crystal, symmetry, case, theory, electronic heat capacity coefficient γ [mJ/(mol K²)]
InNi5, P-62m, -, PBEsol+DMFT, 60.30
AgPd₈, I4/mmm, "(100) slab, t_film = 8.3 Å", PBEsol+DMFT, 48.879
Co₂FeGe₄, C2/m, +0.8% biaxial strain parallel to (001), PBEsol+DMFT, 24.640
In₃Co₃Ni₂, P6̄2m, lattice fixed to that of Pd₂Co₃In₃, PBEsol+DMFT, 241.84
CsNiAs, P-1, -, PBEsol+DMFT, 7.173
CoInRu4, Pm, -, PBEsol+DMFT, 24.582
NiAs-type NiTe, -, -, PBEsol+DMFT, 3.480
MnZr₂Mg₂, I4/mmm, uniaxially strained by -1% along [110], PBEsol+DMFT, 9.785